SrZn2P2 (space group P-3m1) was studied in DFT (PBEsol), where its standard entropy at 298.15 K equals 158.40 J/(mol K).
Ag1 F6 Sn1 (space group P-1, No. 2) was studied in r2SCAN meta-GGA, where its S_vib(50 K) equals 27.2 J/(mol K), its S_vib(100 K) equals 74.4 J/(mol K), its S_vib(200 K) equals 158.4 J/(mol K), its S_vib(298 K) equals 221.6 J/(mol K), its S_vib(600 K) equals 348.8 J/(mol K) and its S_vib(1000 K) equals 448.0 J/(mol K).